Simulation summary

Crystal  Symmetry  System  Functional  Remark  Result
TiTaO4  Pc  -  r2SCAN+U  -  bulk modulus K 206 GPa
silver bismuth sulfide (AgBiS2)  No. 166  -  HSE06 + SOC  -  undoped thermopower S at 600 K with relaxation time inversely proportional to the DOS -362 uV/K; undoped thermopower S at 900 K with relaxation time inversely proportional to the DOS -242 uV/K
TiNiIrSn  No. 119  -  PBEsol+DMFT  -  calculated electronic band gap 0.00 eV
fcc Ag(110)/orthorhombic Sb2Se3(100)  -  -  r2SCAN+rVV10  -  shortest interatomic distance across the interface 2.64 Å; interface dipole (ID) -0.164 eV
CuScHfSe4  No. 74  Hf-site Al  HSE06  -  acceptor level (-/0) above Ev 0.00 eV; acceptor level (-/0) below Ec 0.59 eV
Nb6AlSn  Amm2  -  r2SCAN  -  4d-projected electron count per Nb site in the occupied bands 4.3; Nb 4d-band center vs. EF (occupied states) -1.98 eV; 3p-projected electron count per Al site in the occupied bands 2.3; Al 3p-band center vs. EF (occupied states) -2.56 eV; 5s-projected electron count per Sn site in the occupied bands 1.2; Sn 5s-band center vs. EF (occupied states) -8.62 eV
CdBe2Se3  No. 43  vacancy on the Se sublattice, Wyckoff position 16b at (0.0, 0.26, 0.14)  r2SCAN with HSE06 band edges  further charges may be stable  full width at half maximum of the emission band at 300 K for electron capture at charge +2 0.55 eV
C4H8N2NiO6  No. 14  -  r2SCAN+U+rVV10  -  EFG Vzz (N) -4.65 ×10²¹ V/m²; asymmetry parameter of the electric field gradient at N 0.47; abs(CQ) for N 2.30 MHz; highest-frequency N NQR line 1.99 MHz; EFG Vzz (Ni) -1.92 ×10²¹ V/m²; asymmetry parameter of the electric field gradient at Ni 0.53
HgPbSSe  No. 10  -  PBEsol  -  density 6.362 g/cm^3; ⟨dNN⟩ 2.524 Å; length of lattice vector a 7.703 Å; b lattice parameter 4.475 Å; unit-cell parameter c 8.073 Å; angle β between the conventional lattice vectors a and c 103.3 °
Y10Mg3Ru  P63/mmc  -  r2SCAN  -  average Y Bader charge 0.75 e; average Ru Bader charge -3.28 e
Sc3TaMn8  No. 1  -  r2SCAN  -  maximum ρλ over the transport axes 40.1 ×10⁻¹⁶ Ω m²; current spin polarisation P -20 %
Co2Ni3Pt3  No. 71  -  r2SCAN  -  Co magnetic moment 2.12 Bohr magnetons
CsKNa2Li12Si4O16  No. 87  -  r2SCAN  -  bandgap pressure coefficient αP 85.0 meV/GPa; calculated derivative of the band gap with respect to ln V -6.13 eV; calculated volume deformation potential of the minimum direct band gap -6.18 eV; bulk modulus B 72.1 GPa
LaSc2InN  No. 123  -  r2SCAN  -  density 5.608 g/cm^3; ⟨dNN⟩ 2.530 Å; mean Sc–neighbor distance (2 nearest neighbors) 2.298 Å; mean La–neighbor distance (2 nearest neighbors) 2.508 Å
CoPt5Cu6  No. 189  -  PBEsol  -  average volume per atom 13.1 Å^3/atom
Ti6IrAu  No. 200  -  r2SCAN  -  calculated energy gap including spin-orbit interaction 0.00 eV
KCaErCl6  No. 163  -  r2SCAN+rVV10  -  CBM effective mass 3.00 m_e
Ruddlesden-Popper strontium orthostannate  No. 139  H interstitial  HSE06  -  transition level (-/+) above Ev 3.46 eV; transition level (-/+) below Ec 1.05 eV
In1.792Ga0.208O3  No. 167  random alloy  r2SCAN  -  heat of mixing 15.9 meV/atom; alloy interaction parameter 0.426 eV per shared site; density 7.17 g/cm^3; departure of the cell volume from Vegard's law (positive if larger) 0.2 %
Ba2CaV2O8  R-3m  (01-12) surface, ending in O over Ba, from the bulk band edges  r2SCAN  -  surface electron affinity 2.47 eV
Na10Co4O9  No. 2  -  r2SCAN+U  -  mean Bader basin volume V_Bader of Na 8.9 Å^3; mean Bader basin volume V_Bader of Co 16.8 Å^3; mean Bader basin volume V_Bader of O 18.5 Å^3
C26H24CuN6O6  No. 2  -  r2SCAN+rVV10  -  2p-projected electron count per N site in the occupied bands 3.5; occupied N 2p band centre relative to the VBM -5.07 eV; 1s-projected electron count per H site in the occupied bands 0.6; occupied H 1s band centre relative to the VBM -6.36 eV; 3d-projected electron count per Cu site in the occupied bands 9.3; occupied Cu 3d band centre relative to the VBM -2.12 eV
Ba2RuH6  No. 225  holes  r2SCAN + SOC  The holes are so heavy that they may hop rather than move in bands, which the calculation assumes  absolute Seebeck coefficient S(T = 300 K) at doping level N = 1e+18 cm⁻³ 740 uV/K; absolute Seebeck coefficient S(T = 300 K) at doping level N = 1e+19 cm⁻³ 542 uV/K; absolute Seebeck coefficient S(T = 300 K) at doping level N = 1e+20 cm⁻³ 346 uV/K; absolute Seebeck coefficient S(T = 300 K) at doping level N = 1e+21 cm⁻³ 173 uV/K
Ti3Hf2C2N3  No. 44  neutral vacancy on the C sublattice (next to 2 Hf and 4 Ti), relative to the pure elements, supercell of 50 atoms  PBEsol  -  defect formation energy 1.10 eV